Cr₂CAs [R3̄m, rhombohedral] / DFT (r2SCAN) / cell volume (hexagonal axes, Z = 3): 144.7 Å³
BaTe3 [Pmm2] / r²SCAN+rVV10 / cell volume (4 atoms): 148.8 Å³
Ta₂CuAgAl₂ [C2/m, monoclinic] / DFT-PBEsol / cell volume: 181.1 Å³ / number of atoms in the cell: 12
SrZnGaN [P4/nmm, tetragonal] / optB88-vdW / cell volume: 150.9 Å³ / number of formula units Z: 2
NbRh₂Zn [Fm3̄m, cubic] / DFT (r2SCAN) / cell volume (Z = 4): 234.6 Å³
Cd₃Mg₃S₄Se₂ [P3m1, trigonal] / hybrid DFT (HSE06) / cell volume (12 atoms): 303.2 Å³
La₂FeAlO₆ [I4/m, tetragonal] / MACE-MPA-0 (machine-learned potential) / cell volume (Z = 2): 236.2 Å³
RbCsPtC₂ [P3m1, trigonal] / hybrid DFT (HSE06) / cell volume: 141.2 Å³ / number of atoms in the cell: 5 / volume per atom: 28.24 Å³
Pt₂HfO₆ [P3̄1m, trigonal] / DFT (r2SCAN) / cell volume (Z = 1): 102.3 Å³
NiV₂O₆ [C2/c, monoclinic] / r²SCAN+U+rVV10 / cell volume (36 atoms): 424.4 Å³
Ca₃La₂Ni₇ [R3m, rhombohedral] / r²SCAN+rVV10 / cell volume (hexagonal axes, Z = 3): 805.0 Å³
AlB2-type TiB₂ [P6/mmm, hexagonal] / PET-OMAD-S (machine-learned potential) / cell volume (3 atoms): 25.12 Å³ / volume per atom: 8.374 Å³
Fe₃Cu₄ [R3, rhombohedral] / EAM (force field) / cell volume (hexagonal axes): 250.3 Å³ / number of formula units Z: 3 / volume per atom: 11.92 Å³
B2 GdAg / DFT-PBEsol / cell volume: 47.01 Å³ / number of atoms in the cell: 2
In₂SiTe₅ [P4₂/m, tetragonal] / r²SCAN+rVV10 / cell volume (32 atoms): 1137 Å³
TaPd [P4/nmm, tetragonal] / DFT (r2SCAN) / cell volume (Z = 2): 65.55 Å³
CuZn5Te6 [P3m1] / DFT-PBEsol / cell volume (Z = 1): 337.9 Å³ / volume per atom: 28.16 Å³
Cd2TeS [P4/mmm] / DFT-PBE / cell volume: 99.23 Å³ / number of formula units Z: 1
Zn₃TlPAs₂ [P6̄m2, hexagonal] / optB88-vdW / cell volume (7 atoms): 160.5 Å³
BaPtCdGa₂ [I4̄m2, tetragonal] / MACE-MPA-0 (machine-learned potential) / cell volume: 234.3 Å³ / number of atoms in the cell: 10 / volume per atom: 23.43 Å³
NaAc₂OsSe₆ [Fm3̄m, cubic] / BEEF-vdW / cell volume (40 atoms): 1053 Å³
Fe₃In [Pm3̄n, cubic] / DFT (r2SCAN) / cell volume: 113.0 Å³ / number of atoms in the cell: 8
IrRh [Pmmn, orthorhombic] / hybrid DFT (HSE06) / cell volume (4 atoms): 54.84 Å³
LiGaWMo₂O₈ [Cmc2₁, orthorhombic] / hybrid DFT (HSE06) / cell volume (Z = 4): 555.9 Å³
Ta2Zr5 [I4/mmm] / PET-MAD-S 1.6 (machine-learned potential) / cell volume (Z = 2): 306.7 Å³
D022-Mn₃Ga [I4/mmm, tetragonal] / DFT-PBEsol / cell volume (Z = 2): 95.47 Å³
Sr2HfTiO6 [Pmm2] / DFT (r2SCAN) / cell volume: 130.2 Å³ / number of atoms in the cell: 10 / volume per atom: 13.02 Å³
NaBe4As2P [C2/m] / DFT-PBEsol (remark: doubtful: it relaxed to a cell whose proportions differ from the given one's by over 8%) / cell volume (16 atoms): 241.5 Å³ / volume per atom: 15.09 Å³
LaScSbTe [R3m, rhombohedral] / hybrid DFT (HSE06) / cell volume (hexagonal axes): 354.0 Å³ / number of atoms in the cell: 12
Zn₂GeO₄ [Cmc2₁, orthorhombic] / DFT (r2SCAN) / cell volume (28 atoms): 269.3 Å³
InGa₂AlP₃Sb [Pm, monoclinic] / AM05 / cell volume: 383.4 Å³ / number of formula units Z: 2
Hf₃Co₃Ge₂Si [P6̄, hexagonal] / SevenNet-l3i5 (machine-learned potential) / cell volume (9 atoms): 134.6 Å³